Simulation summary

Task: estimate the PET-OMat-S (machine-learned potential) result for Ge5S2Se2Te [R-3m].
Answer: cell volume V (hexagonal axes) 673.8 Å³, number of formula units Z 3 and volume per atom 22.46 Å³

Q: What does MS2 give for CNNbTi [P4/mmm]?
A: The unit cell volume (4 atoms) is 41.96 Å³.

Q: What does DFT-HSE06 give for Cs2I5MoO [I4mm] (remark: not the ground state)?
A: The unit-cell volume is 798.1 Å³, the number of atoms in the cell is 18 and the volume per atom is 44.34 Å³.

Task: estimate the DFT-r2SCAN result for Be2H5Na [P321].
Answer: cell volume V (Z = 1) 75.52 Å³